First-principles data

Compound & Symmetry & Method & C$_V$ at 298 K (harmonic, r²SCAN+U) [J/(mol K)] \\
\hline
Bi1 Co4 Cu3 O12 & Im-3, no. 204 & r2SCAN+U, harmonic, at constant volume & 358 \\
Cu1 Li1 O2 & C2/m, no. 12 & r2SCAN+U, harmonic, at constant volume & 75.2 \\